{"compound": "NaSCN·2H₂O", "space_group": "#15", "system": "electrons as charge carriers", "method": "HSE06 + SOC", "maximum power factor per unit relaxation time (PF/τ) for Seebeck magnitudes ≥ 100 μV/K at 300 K [×10¹⁰ W/(m K² s)]": 3.9}
{"compound": "calcium carbonate-IIIb", "system": "p-type conduction", "method": "HSE06 + SOC", "peak thermoelectric power factor per relaxation time at 300 K [×10¹⁰ W/(m K² s)]": 12, "peak thermoelectric power factor per relaxation time at 600 K [×10¹⁰ W/(m K² s)]": 16, "peak thermoelectric power factor per relaxation time at 900 K [×10¹⁰ W/(m K² s)]": 16}
{"compound": "RbLi2(BH4)3", "space_group": "P6222", "system": "holes", "method": "HSE06 + SOC", "peak thermoelectric power factor per relaxation time at 300 K [×10¹⁰ W/(m K² s)]": 4.9, "peak thermoelectric power factor per relaxation time at 600 K [×10¹⁰ W/(m K² s)]": 10, "peak thermoelectric power factor per relaxation time at 900 K [×10¹⁰ W/(m K² s)]": 15}
{"compound": "IrSbP", "space_group": "P21/c", "system": "holes", "method": "HSE06 + SOC", "maximum power factor per unit relaxation time (PF/τ) for Seebeck magnitudes ≥ 100 μV/K at 300 K [×10¹⁰ W/(m K² s)]": 16}
{"compound": "Ba₃CaSe₄", "space_group": "#65", "system": "p-type conduction", "method": "HSE06 + SOC", "peak thermoelectric power factor per relaxation time at 300 K [×10¹⁰ W/(m K² s)]": 9.9, "peak thermoelectric power factor per relaxation time at 600 K [×10¹⁰ W/(m K² s)]": 30, "peak thermoelectric power factor per relaxation time at 900 K [×10¹⁰ W/(m K² s)]": 48}
{"compound": "Ba(BF4)F", "space_group": "Pmn21", "system": "holes", "method": "HSE06 + SOC", "remark": "The holes are so heavy that they may hop rather than move in bands, which the calculation assumes", "peak thermoelectric power factor per relaxation time at 300 K [×10¹⁰ W/(m K² s)]": 8.4, "peak thermoelectric power factor per relaxation time at 600 K [×10¹⁰ W/(m K² s)]": 6.7, "peak thermoelectric power factor per relaxation time at 900 K [×10¹⁰ W/(m K² s)]": 5.8}
{"compound": "Y₂CrO₆", "space_group": "#15", "system": "p-type conduction", "method": "r²SCAN + SOC", "peak thermoelectric power factor per relaxation time at 300 K [×10¹⁰ W/(m K² s)]": 24, "peak thermoelectric power factor per relaxation time at 600 K [×10¹⁰ W/(m K² s)]": 27, "peak thermoelectric power factor per relaxation time at 900 K [×10¹⁰ W/(m K² s)]": 26}
{"compound": "potassium tetrafluoroaluminate", "space_group": "#123", "system": "p-type conduction", "method": "HSE06 + SOC", "remark": "The holes are so heavy that they may hop rather than move in bands, which the calculation assumes", "peak thermoelectric power factor per relaxation time at 300 K [×10¹⁰ W/(m K² s)]": 22, "peak thermoelectric power factor per relaxation time at 600 K [×10¹⁰ W/(m K² s)]": 32, "peak thermoelectric power factor per relaxation time at 900 K [×10¹⁰ W/(m K² s)]": 34}
{"compound": "BaTaO2N", "space_group": "P4/mmm", "system": "electrons", "method": "r²SCAN + SOC", "remark": "The undoped crystal's own electrons and holes change the coefficient by 10 μV/K or more up to 10¹⁹ per cm³ at 900 K, and the second set's often at heavier doping and lower temperature too. Those values hang on the gap, and on giving electrons and holes the same relaxation time. r2SCAN usually makes a gap too narrow. HSE06 gives these bands a gap of 1.43 eV", "maximum power factor per unit relaxation time (PF/τ) for Seebeck magnitudes ≥ 100 μV/K at 300 K [×10¹⁰ W/(m K² s)]": 6.0, "maximum power factor per unit relaxation time (PF/τ) for Seebeck magnitudes ≥ 100 μV/K at 600 K [×10¹⁰ W/(m K² s)]": 33}
{"compound": "WMoSe₄", "space_group": "#35", "system": "p-type conduction", "method": "r²SCAN + SOC", "remark": "The undoped crystal's own electrons and holes change the coefficient by 10 μV/K or more up to 10¹⁸ per cm³ at 900 K, and the second set's often at heavier doping and lower temperature too. Those values hang on the gap, and on giving electrons and holes the same relaxation time. r2SCAN usually makes a gap too narrow. HSE06 gives these bands a gap of 1.43 eV", "maximum power factor per unit relaxation time (PF/τ) for Seebeck magnitudes ≥ 100 μV/K at 300 K [×10¹⁰ W/(m K² s)]": 5.0}
{"compound": "CsNdTa₂O₇", "space_group": "#123", "system": "electrons as charge carriers", "method": "HSE06 hybrid DFT", "peak thermoelectric power factor per relaxation time at 300 K [×10¹⁰ W/(m K² s)]": 5.2, "peak thermoelectric power factor per relaxation time at 600 K [×10¹⁰ W/(m K² s)]": 11, "peak thermoelectric power factor per relaxation time at 900 K [×10¹⁰ W/(m K² s)]": 20}
{"compound": "AgBiOS", "space_group": "P4/nmm", "system": "holes", "method": "HSE06 + SOC", "peak thermoelectric power factor per relaxation time at 300 K [×10¹⁰ W/(m K² s)]": 18, "peak thermoelectric power factor per relaxation time at 600 K [×10¹⁰ W/(m K² s)]": 45, "peak thermoelectric power factor per relaxation time at 900 K [×10¹⁰ W/(m K² s)]": 65}
{"compound": "Na₃Ca₂TaO₆", "space_group": "#70", "system": "electrons as charge carriers", "method": "HSE06 + SOC", "peak thermoelectric power factor per relaxation time at 300 K [×10¹⁰ W/(m K² s)]": 8.4, "peak thermoelectric power factor per relaxation time at 600 K [×10¹⁰ W/(m K² s)]": 18, "peak thermoelectric power factor per relaxation time at 900 K [×10¹⁰ W/(m K² s)]": 23}
{"compound": "La2Zr2O5S2", "space_group": "I4/mmm", "system": "holes", "method": "HSE06 + SOC", "peak thermoelectric power factor per relaxation time at 300 K [×10¹⁰ W/(m K² s)]": 5.8, "peak thermoelectric power factor per relaxation time at 600 K [×10¹⁰ W/(m K² s)]": 15, "peak thermoelectric power factor per relaxation time at 900 K [×10¹⁰ W/(m K² s)]": 35}
{"compound": "MgCdSn2P4", "space_group": "I-4", "system": "holes", "method": "r²SCAN + SOC", "peak thermoelectric power factor per relaxation time at 300 K [×10¹⁰ W/(m K² s)]": 16, "peak thermoelectric power factor per relaxation time at 600 K [×10¹⁰ W/(m K² s)]": 46, "peak thermoelectric power factor per relaxation time at 900 K [×10¹⁰ W/(m K² s)]": 74}
{"compound": "CIPS (CIPS)", "space_group": "#9", "system": "electrons as charge carriers", "method": "r²SCAN + SOC", "peak thermoelectric power factor per relaxation time at 300 K [×10¹⁰ W/(m K² s)]": 3.5, "peak thermoelectric power factor per relaxation time at 600 K [×10¹⁰ W/(m K² s)]": 7.2, "peak thermoelectric power factor per relaxation time at 900 K [×10¹⁰ W/(m K² s)]": 13}
{"compound": "NaInW2O8", "space_group": "P2/c", "system": "holes", "method": "HSE06 + SOC", "peak thermoelectric power factor per relaxation time at 300 K [×10¹⁰ W/(m K² s)]": 11}
{"compound": "Sc3VO7", "space_group": "C2221", "system": "holes", "method": "r²SCAN + SOC", "maximum power factor per unit relaxation time (PF/τ) for Seebeck magnitudes ≥ 100 μV/K at 300 K [×10¹⁰ W/(m K² s)]": 9.3}
{"compound": "In₃AlO₆", "space_group": "#148", "system": "p-type conduction", "method": "r²SCAN + SOC", "peak thermoelectric power factor per relaxation time at 300 K [×10¹⁰ W/(m K² s)]": 19, "peak thermoelectric power factor per relaxation time at 600 K [×10¹⁰ W/(m K² s)]": 22, "peak thermoelectric power factor per relaxation time at 900 K [×10¹⁰ W/(m K² s)]": 22}
{"compound": "ZnIn₂Te₂S₂", "space_group": "#1", "system": "electrons as charge carriers", "method": "r²SCAN + SOC", "maximum power factor per unit relaxation time (PF/τ) for Seebeck magnitudes ≥ 100 μV/K at 300 K [×10¹⁰ W/(m K² s)]": 1.6, "maximum power factor per unit relaxation time (PF/τ) for Seebeck magnitudes ≥ 100 μV/K at 600 K [×10¹⁰ W/(m K² s)]": 6.0}
{"compound": "La₂Ti₂O₅S₂", "space_group": "#139", "system": "p-type conduction", "method": "HSE06 + SOC", "peak thermoelectric power factor per relaxation time at 300 K [×10¹⁰ W/(m K² s)]": 4.5, "peak thermoelectric power factor per relaxation time at 600 K [×10¹⁰ W/(m K² s)]": 16, "peak thermoelectric power factor per relaxation time at 900 K [×10¹⁰ W/(m K² s)]": 35}
{"compound": "Ti2Ru3As2", "space_group": "R3m", "system": "holes", "method": "HSE06 + SOC", "maximum power factor per unit relaxation time (PF/τ) for Seebeck magnitudes ≥ 100 μV/K at 300 K [×10¹⁰ W/(m K² s)]": 7.8}
{"compound": "InPSeS3", "space_group": "P1", "system": "electrons", "method": "HSE06 + SOC", "maximum power factor per unit relaxation time (PF/τ) for Seebeck magnitudes ≥ 100 μV/K at 300 K [×10¹⁰ W/(m K² s)]": 8.8}
{"compound": "potassium magnesium carbonate", "space_group": "#166", "system": "electrons as charge carriers", "method": "r²SCAN + SOC", "peak thermoelectric power factor per relaxation time at 300 K [×10¹⁰ W/(m K² s)]": 4.4, "peak thermoelectric power factor per relaxation time at 600 K [×10¹⁰ W/(m K² s)]": 12, "peak thermoelectric power factor per relaxation time at 900 K [×10¹⁰ W/(m K² s)]": 20}
{"compound": "CuAs₃O₈", "space_group": "#12", "system": "p-type conduction", "method": "r²SCAN + SOC", "remark": "The undoped crystal's own electrons and holes change the coefficient by 10 μV/K or more up to 10²⁰ per cm³ at 300 K, up to 10²¹ at 600 K and up to 10²¹ at 900 K, and the second set's often at heavier doping and lower temperature too. Those values, of which some even have their sign reversed, hang on the gap, and on giving electrons and holes the same relaxation time. r2SCAN usually makes a gap too narrow. HSE06 gives these bands a gap of 0.96 eV; The holes are so heavy that they may hop rather than move in bands, which the calculation assumes", "peak thermoelectric power factor per relaxation time at 300 K [×10¹⁰ W/(m K² s)]": 16, "peak thermoelectric power factor per relaxation time at 600 K [×10¹⁰ W/(m K² s)]": 7.4}
{"compound": "double perovskite lanthanum zinc titanate", "system": "electrons as charge carriers", "method": "HSE06 + SOC", "peak thermoelectric power factor per relaxation time at 300 K [×10¹⁰ W/(m K² s)]": 9.9, "peak thermoelectric power factor per relaxation time at 600 K [×10¹⁰ W/(m K² s)]": 14, "peak thermoelectric power factor per relaxation time at 900 K [×10¹⁰ W/(m K² s)]": 14}
{"compound": "anatase hafnia", "system": "electrons as charge carriers", "method": "r²SCAN + SOC", "peak thermoelectric power factor per relaxation time at 300 K [×10¹⁰ W/(m K² s)]": 4.4, "peak thermoelectric power factor per relaxation time at 600 K [×10¹⁰ W/(m K² s)]": 12, "peak thermoelectric power factor per relaxation time at 900 K [×10¹⁰ W/(m K² s)]": 21}
{"compound": "AgCu₂PSe₄", "space_group": "#121", "system": "electrons as charge carriers", "method": "r²SCAN + SOC", "remark": "The undoped crystal's own electrons and holes change the coefficient by 10 μV/K or more up to 10¹⁹ per cm³ at 900 K, and the second set's often at heavier doping and lower temperature too. Those values hang on the gap, and on giving electrons and holes the same relaxation time. r2SCAN usually makes a gap too narrow. HSE06 gives these bands a gap of 1.22 eV", "maximum power factor per unit relaxation time (PF/τ) for Seebeck magnitudes ≥ 100 μV/K at 300 K [×10¹⁰ W/(m K² s)]": 1.2, "maximum power factor per unit relaxation time (PF/τ) for Seebeck magnitudes ≥ 100 μV/K at 600 K [×10¹⁰ W/(m K² s)]": 15}
{"compound": "AgAlP₂S₆", "space_group": "#5", "system": "electrons as charge carriers", "method": "HSE06 + SOC", "maximum power factor per unit relaxation time (PF/τ) for Seebeck magnitudes ≥ 100 μV/K at 300 K [×10¹⁰ W/(m K² s)]": 2.6, "maximum power factor per unit relaxation time (PF/τ) for Seebeck magnitudes ≥ 100 μV/K at 600 K [×10¹⁰ W/(m K² s)]": 7.6}
{"compound": "BaYAgSe₃", "space_group": "#63", "system": "electrons as charge carriers", "method": "HSE06 + SOC", "peak thermoelectric power factor per relaxation time at 300 K [×10¹⁰ W/(m K² s)]": 3.9, "peak thermoelectric power factor per relaxation time at 600 K [×10¹⁰ W/(m K² s)]": 11, "peak thermoelectric power factor per relaxation time at 900 K [×10¹⁰ W/(m K² s)]": 20}
{"compound": "Ba₂TeSe", "space_group": "#166", "system": "p-type conduction", "method": "r²SCAN + SOC", "maximum power factor per unit relaxation time (PF/τ) for Seebeck magnitudes ≥ 100 μV/K at 300 K [×10¹⁰ W/(m K² s)]": 5.4}
{"compound": "In₃AlF₆", "space_group": "#69", "system": "p-type conduction", "method": "HSE06 + SOC", "peak thermoelectric power factor per relaxation time at 300 K [×10¹⁰ W/(m K² s)]": 12, "peak thermoelectric power factor per relaxation time at 600 K [×10¹⁰ W/(m K² s)]": 24, "peak thermoelectric power factor per relaxation time at 900 K [×10¹⁰ W/(m K² s)]": 37}